Calculated properties

| crystal | symmetry | theory | result |
|---|---|---|---|
| InSbSe2Te | R3m | PET-OMAD-S+D3(BJ) (machine-learned potential) | unit cell volume (hexagonal axes, Z = 3) 384.1 Å³; volume per atom 25.61 Å³ |
| Na4NiTaO6 (sodium nickel tantalum oxide) | C2 | r2SCAN+U | cell volume (24 atoms) 268.1 Å³ |
| CdZn2SSe2 | P3m1 | SevenNet-l3i5 (machine-learned potential) | unit cell volume (Z = 1) 146.9 Å³ |
| Cs2KBiBr6 | P-3m1 | r2SCAN+rVV10 | unit-cell volume (Z = 1) 411.7 Å³ |
| InAl | Fd-3m | PET-OMat-S (machine-learned potential) | conventional cell volume (16 atoms) 362.3 Å³ |
| BiSb3Se2Te4 | Pm | PBE+D3(BJ) | unit cell volume 301.4 Å³; number of atoms in the cell 10 |
| HfSi2O6 | C222 | PET-OMat-S (machine-learned potential) | conventional cell volume 310.0 Å³; number of atoms in the cell 18 |
| lead sulfide | P21/m | r2SCAN | unit-cell volume 242.1 Å³; number of formula units Z 4; volume per atom 30.26 Å³ |